TaNbO4 (P-42_1m)
functional: MACE-MPA-0 (machine-learned potential)
unit cell volume (12 atoms): 145.4 Å³
volume per atom: 12.12 Å³